Simulation summary

Task: estimate the hybrid DFT (HSE06) result for rhombohedral Sr2Au3Ge (R-3m).
Answer: wavenumber of the lowest-lying optical phonon at the Brillouin zone centre (negative if imaginary) 31.62 cm^-1

Task: estimate the DFT (PBEsol) result for monoclinic AgRbK2Cl4 (P2/m).
Answer: wavenumber of the lowest-lying optical phonon at the Brillouin zone centre (negative if imaginary) -44.33 cm^-1, mean clamped-ion dielectric constant 2.744, photon energy at which the absorption coefficient reaches 10 μm⁻¹ 5.011 eV, optical reflectivity at a wavelength of 589 nm 7.897 %, real part of the complex refractive index at 589 nm 1.782 and extinction coefficient at 589 nm 0.000

Task: estimate the DFT (r2SCAN) result for YInSe2 (R3m).
Answer: wavenumber of the lowest-lying optical phonon at the Brillouin zone centre (negative if imaginary) 39.80 cm^-1

Task: estimate the EAM (force field) result for tetragonal NiAu4Cu5 (P4/mmm).
Answer: wavenumber of the lowest-lying optical phonon at the Brillouin zone centre (negative if imaginary) 36.96 cm^-1

Task: estimate the DFT (PBEsol) result for rhombohedral In3PO7 (R3m).
Answer: wavenumber of the lowest-lying optical phonon at the Brillouin zone centre (negative if imaginary) 15.50 cm^-1, mean clamped-ion dielectric constant 3.699, mean long-wavelength refractive index 1.923 and double refraction (n_e − n_o) 0.038

Q: What does hybrid DFT (HSE06) give for Co2N (Pnnm) (+3.6% shear strain between [010] and [100])?
A: The wavenumber of the lowest-lying optical phonon at the Brillouin zone centre (negative if imaginary) is 124.0 cm^-1.

Task: estimate the DFT (r2SCAN) result for trigonal Cd3HgSTe3 (P3m1).
Answer: wavenumber of the lowest-lying optical phonon at the Brillouin zone centre (negative if imaginary) 19.04 cm^-1

Q: What does DFT (PBEsol) give for tetragonal Ag2HgSnS4 (I-42m) (+0.5% [001] uniaxial strain)?
A: The wavenumber of the lowest-lying optical phonon at the Brillouin zone centre (negative if imaginary) is 27.39 cm^-1.

Q: What does DFT (PBEsol) give for Hg4S3Te (R3m) (on the lattice of Cd4S3Te)?
A: The wavenumber of the lowest-lying optical phonon at the Brillouin zone centre (negative if imaginary) is 12.23 cm^-1.

Q: What does DFT (r2SCAN) give for hexagonal Ni3In2Ge (P6/mmm) (ε_biax = -2.4% in the (11-20) plane)?
A: The wavenumber of the lowest-lying optical phonon at the Brillouin zone centre (negative if imaginary) is -53.85 cm^-1.

Q: What does DFT (PBEsol) give for rhombohedral Cd3HgS2Se2 (R3m)?
A: The wavenumber of the lowest-lying optical phonon at the Brillouin zone centre (negative if imaginary) is 21.69 cm^-1.

Task: estimate the DFT (PBEsol) result for M'-YTaO4 (P2/c) (+2% biaxial strain in the (100) plane, other dimensions held).
Answer: wavenumber of the lowest-lying optical phonon at the Brillouin zone centre (negative if imaginary) 103.0 cm^-1, mean clamped-ion dielectric constant 4.645 and mean long-wavelength refractive index 2.155

Task: estimate the DFT (PBEsol) result for Y4NbV3Si4 (I-42m) (on the lattice of Sc4NbV3Si4).
Answer: wavenumber of the lowest-lying optical phonon at the Brillouin zone centre (negative if imaginary) 122.7 cm^-1

Q: What does DFT (r2SCAN) give for Rb3K3TeS2Se3 (R3) (-1.5% uniaxial strain along [1-100])?
A: The wavenumber of the lowest-lying optical phonon at the Brillouin zone centre (negative if imaginary) is 43.86 cm^-1.

Task: estimate the SevenNet-0 (machine-learned potential) result for In3GaP2Sb2 (R3m) (+3.6% biaxial strain in the (0001) plane, other dimensions held).
Answer: wavenumber of the lowest-lying optical phonon at the Brillouin zone centre (negative if imaginary) 30.96 cm^-1

Task: estimate the DFT (PBEsol) result for orthorhombic Sc3Ru2Cu (Cmmm).
Answer: wavenumber of the lowest-lying optical phonon at the Brillouin zone centre (negative if imaginary) 97.94 cm^-1, λ_e-ph 0.201 and electron mean free path at 300 K 16.04 nm

Q: What does DFT (r2SCAN) give for orthorhombic PbZnO2 (Pnma) (at 8 GPa)?
A: The wavenumber of the lowest-lying optical phonon at the Brillouin zone centre (negative if imaginary) is 34.83 cm^-1.

Task: estimate the DFT (LDA) result for cubic PtIn2 (Fm-3m) (ε_biax = +1.2% in the (111) plane).
Answer: wavenumber of the lowest-lying optical phonon at the Brillouin zone centre (negative if imaginary) 144.8 cm^-1

Q: What does DFT (PBEsol) give for monoclinic Cd4HgS3Te2 (Cm)?
A: The wavenumber of the lowest-lying optical phonon at the Brillouin zone centre (negative if imaginary) is 21.65 cm^-1.

Task: estimate the hybrid DFT (HSE06) result for tetragonal HfIn2 (P4/mmm).
Answer: wavenumber of the lowest-lying optical phonon at the Brillouin zone centre (negative if imaginary) 64.90 cm^-1

Q: What does HISS give for tetragonal WCo2Ni (I4/mmm)?
A: The wavenumber of the lowest-lying optical phonon at the Brillouin zone centre (negative if imaginary) is 166.6 cm^-1.

Q: What does HSE06+D3 give for trigonal TeAsBr (P3m1) (in the unit cell of TeAsCl)?
A: The wavenumber of the lowest-lying optical phonon at the Brillouin zone centre (negative if imaginary) is 79.90 cm^-1.

Q: What does hybrid DFT (HSE06) give for orthorhombic TiWCoCu (Pmmm) (-1% [001] uniaxial strain)?
A: The wavenumber of the lowest-lying optical phonon at the Brillouin zone centre (negative if imaginary) is 119.6 cm^-1.

Task: estimate the DFT (PBEsol) result for orthorhombic TaRh (Pmma) (in the unit cell of MoRh) (remark: doubtful: differences from other cells or methods may come from unequal k-meshes, smearings or other settings).
Answer: wavenumber of the lowest-lying optical phonon at the Brillouin zone centre (negative if imaginary) 46.31 cm^-1

Q: What does MACE-MPA-0 (machine-learned potential) give for rhombohedral CsIrS2 (R-3m)?
A: The wavenumber of the lowest-lying optical phonon at the Brillouin zone centre (negative if imaginary) is -40.40 cm^-1.

Task: estimate the MACE-MPA-0 (machine-learned potential) result for rhombohedral LaNiAl4Ge2 (R-3m) (ε_biax = -2% in the (0001) plane).
Answer: wavenumber of the lowest-lying optical phonon at the Brillouin zone centre (negative if imaginary) 75.95 cm^-1

Task: estimate the DFT (r2SCAN) result for B4 MgSe (ε_biax = -2.4% in the (10-10) plane).
Answer: wavenumber of the lowest-lying optical phonon at the Brillouin zone centre (negative if imaginary) 57.54 cm^-1, Tr(κ_L)/3 at 300 K 22.57 W/(m K), 300 K lattice thermal conductivity (LTC) transverse to the c axis 21.53 W/(m K), c-axis phonon thermal conductivity κ_ph at T = 300 K 24.66 W/(m K) and average lattice thermal conductivity of the isotopically pure crystal at 300 K 24.67 W/(m K)

Q: What does rVV10 give for ZrW3S7Se (P3m1)?
A: The wavenumber of the lowest-lying optical phonon at the Brillouin zone centre (negative if imaginary) is 20.28 cm^-1.

Q: What does PET-OMAD-S (machine-learned potential) give for tetragonal KNa2PO4 (I-42m)?
A: The wavenumber of the lowest-lying optical phonon at the Brillouin zone centre (negative if imaginary) is 107.5 cm^-1.

Task: estimate the MACE-MPA-0 (machine-learned potential) result for trigonal Sn4Ge7Si (P3m1).
Answer: wavenumber of the lowest-lying optical phonon at the Brillouin zone centre (negative if imaginary) 29.58 cm^-1

Q: What does rVV10 give for 1T-PtS2 (ε_biax = -3% in the (10-10) plane)?
A: The wavenumber of the lowest-lying optical phonon at the Brillouin zone centre (negative if imaginary) is 273.9 cm^-1.

Q: What does rVV10 give for trigonal Sn2TiS3Se3 (P3m1)?
A: The wavenumber of the lowest-lying optical phonon at the Brillouin zone centre (negative if imaginary) is 20.26 cm^-1.